Simulation summary

Compound, Space group, Case, Method, Remark, Result, measured
WNi2Rh, Pnma, -, r2SCAN, -, D(EF) 0.63 per eV per atom, -
Hf2CuPd, Fm-3m, -, LDA, without LO-TO splitting, ω_max(Γ) 152 cm-1, -
SrHfVO5, C2/c, -, r2SCAN+U, -, saturation magnetisation μ_0M_s 0.10 T, -
zinc-blende magnesium sulfide, -, -, RPBE, -, unit cell dimension a 5.756 Å, a = 5.62 Å (zincblende)
TiCoPtGa, I-4m2, "(100) surface, 5.8 Å thin film", HSE06, -, calculated VBM–CBM gap 0.0 eV, -
CsTaBr6, F-43m, -, r2SCAN+rVV10 shifted to the HSE06 gap, -, static refractive index n(0) 2.01; electronic part of the relative permittivity (εel) 4.03; index of refraction n for 589 nm light 2.15; Abbe number (νd) 7.5; direct optical absorption onset E_onset at 1 μm⁻¹ 3.00 eV; calculated absorption onset relative to the band gap 0.15 eV, -
BaFe₂TiO₆, Cm, -, r2SCAN+U, -, average volume per atom 12 Å3/atom, -
orthorhombic zinc monoantimonide, Pbca, -, r2SCAN+rVV10, -, energy spacing of the two uppermost valence bands 0.00 eV, -